Calculated properties

1. Lu3BC3 (space group Cmcm), holes: r2SCAN + spin-orbit coupling (remark: The undoped crystal's own electrons and holes change the coefficient by 10 μV/K or more up to 10²¹ per cm³ at 300 K, up to 10²¹ at 600 K and up to 10²¹ at 900 K, and the second set's often at heavier doping and lower temperature too. Those values, of which some even have their sign reversed, hang on the overlap, and on giving electrons and holes the same relaxation time. r2SCAN can close a real gap) Seebeck coefficient at 300 K (doping 1e+18 per cm³) -4 μV/K, Seebeck coefficient at 300 K (doping 1e+19 per cm³) -4 μV/K, Seebeck coefficient at 300 K (doping 1e+20 per cm³) -4 μV/K, Seebeck coefficient at 300 K (doping 1e+21 per cm³) 1 μV/K
2. cubic TmNiSb (space group #216), mobile holes (h⁺): r2SCAN + spin-orbit coupling (remark: The undoped crystal's own electrons and holes change the coefficient by 10 μV/K or more up to 10¹⁹ per cm³ at 600 K and up to 10²⁰ at 900 K, and the second set's often at heavier doping and lower temperature too. Those values hang on the gap, and on giving electrons and holes the same relaxation time. In the DFT code and without spin-orbit coupling, HSE06 gives these bands a gap of 0.41 eV) Seebeck coefficient at 300 K (doping 1e+18 per cm³) 473 μV/K, Seebeck coefficient at 300 K (doping 1e+19 per cm³) 282 μV/K, Seebeck coefficient at 300 K (doping 1e+20 per cm³) 116 μV/K, Seebeck coefficient at 300 K (doping 1e+21 per cm³) 31 μV/K
3. K2TiS3 (space group C2/c), holes: r2SCAN + spin-orbit coupling Seebeck coefficient at 300 K (doping 1e+18 per cm³) 597 μV/K, Seebeck coefficient at 300 K (doping 1e+19 per cm³) 400 μV/K, Seebeck coefficient at 300 K (doping 1e+20 per cm³) 206 μV/K, Seebeck coefficient at 300 K (doping 1e+21 per cm³) 56 μV/K
4. monoclinic In3SbS6 (space group #11), CB electrons: HSE06 + spin-orbit coupling Seebeck coefficient at 300 K (doping 1e+18 per cm³) -542 μV/K, Seebeck coefficient at 300 K (doping 1e+19 per cm³) -345 μV/K, Seebeck coefficient at 300 K (doping 1e+20 per cm³) -154 μV/K, Seebeck coefficient at 300 K (doping 1e+21 per cm³) -46 μV/K
5. orthorhombic MgCd2Se2S (space group #36), mobile holes (h⁺): r2SCAN + spin-orbit coupling Seebeck coefficient at 300 K (doping 1e+18 per cm³) 551 μV/K, Seebeck coefficient at 300 K (doping 1e+19 per cm³) 356 μV/K, Seebeck coefficient at 300 K (doping 1e+20 per cm³) 181 μV/K, Seebeck coefficient at 300 K (doping 1e+21 per cm³) 57 μV/K
6. cubic cesium hexafluoronickelate(IV) (space group #225), CB electrons: HSE06 + spin-orbit coupling (remark: The electrons are so heavy that they may hop rather than move in bands, which the calculation assumes) Seebeck coefficient at 300 K (doping 1e+18 per cm³) -766 μV/K, Seebeck coefficient at 300 K (doping 1e+19 per cm³) -567 μV/K, Seebeck coefficient at 300 K (doping 1e+20 per cm³) -369 μV/K, Seebeck coefficient at 300 K (doping 1e+21 per cm³) -174 μV/K
7. monoclinic La2ZnO4 (space group #12), CB electrons: r2SCAN + spin-orbit coupling Seebeck coefficient at 300 K (doping 1e+18 per cm³) -422 μV/K, Seebeck coefficient at 300 K (doping 1e+19 per cm³) -230 μV/K, Seebeck coefficient at 300 K (doping 1e+20 per cm³) -78 μV/K
8. AgMoO3F (space group P21/m), electrons: r2SCAN + spin-orbit coupling Seebeck coefficient at 300 K (doping 1e+18 per cm³) -627 μV/K, Seebeck coefficient at 300 K (doping 1e+19 per cm³) -430 μV/K, Seebeck coefficient at 300 K (doping 1e+20 per cm³) -246 μV/K, Seebeck coefficient at 300 K (doping 1e+21 per cm³) -135 μV/K
9. monoclinic Cu2ZnSiSeS3 (space group #8), CB electrons: r2SCAN + spin-orbit coupling Seebeck coefficient at 300 K (doping 1e+18 per cm³) -301 μV/K, Seebeck coefficient at 300 K (doping 1e+19 per cm³) -127 μV/K, Seebeck coefficient at 300 K (doping 1e+20 per cm³) -43 μV/K
10. tetragonal Ba2Bi2O5 (space group #123), CB electrons: HSE06 + spin-orbit coupling Seebeck coefficient at 300 K (doping 1e+18 per cm³) -24 μV/K, Seebeck coefficient at 300 K (doping 1e+19 per cm³) -27 μV/K, Seebeck coefficient at 300 K (doping 1e+20 per cm³) -44 μV/K, Seebeck coefficient at 300 K (doping 1e+21 per cm³) -20 μV/K
11. tetragonal Ag2ZnSiTe4 (space group #82), mobile holes (h⁺): r2SCAN + spin-orbit coupling (remark: The undoped crystal's own electrons and holes change the coefficient by 10 μV/K or more up to 10¹⁸ per cm³ at 900 K, and the second set's often at heavier doping and lower temperature too. Those values hang on the gap, and on giving electrons and holes the same relaxation time. r2SCAN usually makes a gap too narrow. HSE06 gives these bands a gap of 1.38 eV) Seebeck coefficient at 300 K (doping 1e+18 per cm³) 395 μV/K, Seebeck coefficient at 300 K (doping 1e+19 per cm³) 218 μV/K, Seebeck coefficient at 300 K (doping 1e+20 per cm³) 104 μV/K, Seebeck coefficient at 300 K (doping 1e+21 per cm³) 38 μV/K
12. NaCl-type strontium telluride, CB electrons: r2SCAN + spin-orbit coupling Seebeck coefficient at 300 K (doping 1e+18 per cm³) -482 μV/K, Seebeck coefficient at 300 K (doping 1e+19 per cm³) -286 μV/K, Seebeck coefficient at 300 K (doping 1e+20 per cm³) -115 μV/K, Seebeck coefficient at 300 K (doping 1e+21 per cm³) -28 μV/K
13. hexagonal Sr2CuZn2P3 (space group #194), mobile holes (h⁺): r2SCAN + spin-orbit coupling (remark: The undoped crystal's own electrons and holes change the coefficient by 10 μV/K or more up to 10¹⁹ per cm³ at 600 K and up to 10²⁰ at 900 K, and the second set's often at heavier doping and lower temperature too. Those values hang on the gap, and on giving electrons and holes the same relaxation time. r2SCAN usually makes a gap too narrow. HSE06 gives these bands a gap of 0.81 eV) Seebeck coefficient at 300 K (doping 1e+18 per cm³) 464 μV/K, Seebeck coefficient at 300 K (doping 1e+19 per cm³) 274 μV/K, Seebeck coefficient at 300 K (doping 1e+20 per cm³) 111 μV/K, Seebeck coefficient at 300 K (doping 1e+21 per cm³) 13 μV/K
14. cubic Sc2GeSe4 (space group #227), CB electrons: r2SCAN + spin-orbit coupling (remark: The undoped crystal's own electrons and holes change the coefficient by 10 μV/K or more up to 10¹⁸ per cm³ at 600 K and up to 10¹⁹ at 900 K, and the second set's often at heavier doping and lower temperature too. Those values, of which some even have their sign reversed, hang on the gap, and on giving electrons and holes the same relaxation time. r2SCAN usually makes a gap too narrow. HSE06 gives these bands a gap of 1.19 eV) Seebeck coefficient at 300 K (doping 1e+18 per cm³) -580 μV/K, Seebeck coefficient at 300 K (doping 1e+19 per cm³) -387 μV/K, Seebeck coefficient at 300 K (doping 1e+20 per cm³) -225 μV/K, Seebeck coefficient at 300 K (doping 1e+21 per cm³) -89 μV/K
15. monoclinic BaTi(AsO4)2 (space group #12), mobile holes (h⁺): HSE06 + spin-orbit coupling Seebeck coefficient at 300 K (doping 1e+18 per cm³) 709 μV/K, Seebeck coefficient at 300 K (doping 1e+19 per cm³) 510 μV/K, Seebeck coefficient at 300 K (doping 1e+20 per cm³) 313 μV/K, Seebeck coefficient at 300 K (doping 1e+21 per cm³) 123 μV/K
16. orthorhombic tantalum pentoxide (space group #59), CB electrons: r2SCAN + spin-orbit coupling Seebeck coefficient at 300 K (doping 1e+18 per cm³) -520 μV/K, Seebeck coefficient at 300 K (doping 1e+19 per cm³) -325 μV/K, Seebeck coefficient at 300 K (doping 1e+20 per cm³) -153 μV/K, Seebeck coefficient at 300 K (doping 1e+21 per cm³) -46 μV/K
17. Sn(SO3)2 (space group P21/c), holes: HSE06 + spin-orbit coupling Seebeck coefficient at 300 K (doping 1e+18 per cm³) 606 μV/K, Seebeck coefficient at 300 K (doping 1e+19 per cm³) 408 μV/K, Seebeck coefficient at 300 K (doping 1e+20 per cm³) 217 μV/K, Seebeck coefficient at 300 K (doping 1e+21 per cm³) 67 μV/K
18. tetragonal hafnium silicon selenide (space group #129), mobile holes (h⁺): r2SCAN + spin-orbit coupling (remark: The undoped crystal's own electrons and holes change the coefficient by 10 μV/K or more up to 10²¹ per cm³ at 300 K, up to 10²¹ at 600 K and up to 10²¹ at 900 K, and the second set's often at heavier doping and lower temperature too. Those values, of which some even have their sign reversed, hang on the overlap, and on giving electrons and holes the same relaxation time. r2SCAN can close a real gap. HSE06 gives these bands no gap) Seebeck coefficient at 300 K (doping 1e+18 per cm³) -4 μV/K, Seebeck coefficient at 300 K (doping 1e+19 per cm³) -4 μV/K
19. Ba2HfSnO6 (space group Fm-3m), electrons: HSE06 + spin-orbit coupling Seebeck coefficient at 300 K (doping 1e+18 per cm³) -364 μV/K, Seebeck coefficient at 300 K (doping 1e+19 per cm³) -178 μV/K, Seebeck coefficient at 300 K (doping 1e+20 per cm³) -68 μV/K, Seebeck coefficient at 300 K (doping 1e+21 per cm³) -34 μV/K
20. monoclinic YAgSeS (space group #4), CB electrons: r2SCAN + spin-orbit coupling Seebeck coefficient at 300 K (doping 1e+18 per cm³) -393 μV/K, Seebeck coefficient at 300 K (doping 1e+19 per cm³) -204 μV/K, Seebeck coefficient at 300 K (doping 1e+20 per cm³) -72 μV/K, Seebeck coefficient at 300 K (doping 1e+21 per cm³) -52 μV/K
21. rhombohedral Zn2TeSe (space group #160), CB electrons: r2SCAN + spin-orbit coupling Seebeck coefficient at 300 K (doping 1e+18 per cm³) -237 μV/K, Seebeck coefficient at 300 K (doping 1e+19 per cm³) -85 μV/K, Seebeck coefficient at 300 K (doping 1e+20 per cm³) -25 μV/K
22. monoclinic praseodymium pentaphosphide (space group #11), CB electrons: r2SCAN + spin-orbit coupling (remark: The undoped crystal's own electrons and holes change the coefficient by 10 μV/K or more up to 10¹⁸ per cm³ at 300 K, up to 10¹⁹ at 600 K and up to 10²⁰ at 900 K, and the second set's often at heavier doping and lower temperature too. Those values hang on the gap, and on giving electrons and holes the same relaxation time. r2SCAN usually makes a gap too narrow. In the DFT code and without spin-orbit coupling, HSE06 gives these bands a gap of 0.53 eV) Seebeck coefficient at 300 K (doping 1e+18 per cm³) -202 μV/K, Seebeck coefficient at 300 K (doping 1e+19 per cm³) -220 μV/K, Seebeck coefficient at 300 K (doping 1e+20 per cm³) -70 μV/K
23. Ag2MgSiSe3S (space group Cm), holes: HSE06 + spin-orbit coupling Seebeck coefficient at 300 K (doping 1e+18 per cm³) 567 μV/K, Seebeck coefficient at 300 K (doping 1e+19 per cm³) 372 μV/K, Seebeck coefficient at 300 K (doping 1e+20 per cm³) 195 μV/K, Seebeck coefficient at 300 K (doping 1e+21 per cm³) 65 μV/K
24. tetragonal thallium periodate (space group #88), mobile holes (h⁺): r2SCAN + spin-orbit coupling Seebeck coefficient at 300 K (doping 1e+18 per cm³) 744 μV/K, Seebeck coefficient at 300 K (doping 1e+19 per cm³) 546 μV/K, Seebeck coefficient at 300 K (doping 1e+20 per cm³) 348 μV/K, Seebeck coefficient at 300 K (doping 1e+21 per cm³) 150 μV/K
25. cubic NiSi64 (space group #215), CB electrons: HSE06 + spin-orbit coupling Seebeck coefficient at 300 K (doping 1e+18 per cm³) -435 μV/K, Seebeck coefficient at 300 K (doping 1e+19 per cm³) -258 μV/K, Seebeck coefficient at 300 K (doping 1e+20 per cm³) -107 μV/K, Seebeck coefficient at 300 K (doping 1e+21 per cm³) -40 μV/K
26. tetragonal SrGeO4H2 (space group #122), CB electrons: HSE06 + spin-orbit coupling Seebeck coefficient at 300 K (doping 1e+18 per cm³) -383 μV/K, Seebeck coefficient at 300 K (doping 1e+19 per cm³) -194 μV/K, Seebeck coefficient at 300 K (doping 1e+20 per cm³) -59 μV/K
27. monoclinic Bi2ZnO4 (space group #12), mobile holes (h⁺): HSE06 + spin-orbit coupling Seebeck coefficient at 300 K (doping 1e+18 per cm³) 504 μV/K, Seebeck coefficient at 300 K (doping 1e+19 per cm³) 308 μV/K, Seebeck coefficient at 300 K (doping 1e+20 per cm³) 136 μV/K, Seebeck coefficient at 300 K (doping 1e+21 per cm³) 58 μV/K
28. orthorhombic bismuth tungstate (space group #41), CB electrons: HSE06 + spin-orbit coupling Seebeck coefficient at 300 K (doping 1e+18 per cm³) -545 μV/K, Seebeck coefficient at 300 K (doping 1e+19 per cm³) -348 μV/K, Seebeck coefficient at 300 K (doping 1e+20 per cm³) -162 μV/K, Seebeck coefficient at 300 K (doping 1e+21 per cm³) -34 μV/K
29. SnS (space group Cmcm), electrons: r2SCAN + spin-orbit coupling (remark: The undoped crystal's own electrons and holes change the coefficient by 10 μV/K or more up to 10¹⁸ per cm³ at 900 K, and the second set's often at heavier doping and lower temperature too. Those values hang on the gap, and on giving electrons and holes the same relaxation time. r2SCAN usually makes a gap too narrow. HSE06 gives these bands a gap of 1.31 eV) Seebeck coefficient at 300 K (doping 1e+18 per cm³) -458 μV/K, Seebeck coefficient at 300 K (doping 1e+19 per cm³) -264 μV/K, Seebeck coefficient at 300 K (doping 1e+20 per cm³) -99 μV/K, Seebeck coefficient at 300 K (doping 1e+21 per cm³) -27 μV/K
30. rock-salt lead telluride, CB electrons: r2SCAN + spin-orbit coupling (remark: The undoped crystal's own electrons and holes change the coefficient by 10 μV/K or more up to 10¹⁸ per cm³ at 300 K, up to 10¹⁹ at 600 K and up to 10¹⁹ at 900 K, and the second set's often at heavier doping and lower temperature too. Those values hang on the gap, and on giving electrons and holes the same relaxation time. r2SCAN usually makes a gap too narrow. HSE06 gives these bands a gap of 0.19 eV) Seebeck coefficient at 300 K (doping 1e+18 per cm³) -210 μV/K, Seebeck coefficient at 300 K (doping 1e+19 per cm³) -95 μV/K, Seebeck coefficient at 300 K (doping 1e+20 per cm³) -43 μV/K
31. triclinic TiNbSbO6 (space group #2), mobile holes (h⁺): HSE06 + spin-orbit coupling Seebeck coefficient at 300 K (doping 1e+18 per cm³) 574 μV/K, Seebeck coefficient at 300 K (doping 1e+19 per cm³) 376 μV/K, Seebeck coefficient at 300 K (doping 1e+20 per cm³) 186 μV/K, Seebeck coefficient at 300 K (doping 1e+21 per cm³) 48 μV/K
32. trigonal CaAl12Si4O27 (space group #147), mobile holes (h⁺): r2SCAN + spin-orbit coupling (remark: The holes are so heavy that they may hop rather than move in bands, which the calculation assumes) Seebeck coefficient at 300 K (doping 1e+18 per cm³) 796 μV/K, Seebeck coefficient at 300 K (doping 1e+19 per cm³) 598 μV/K, Seebeck coefficient at 300 K (doping 1e+20 per cm³) 399 μV/K, Seebeck coefficient at 300 K (doping 1e+21 per cm³) 200 μV/K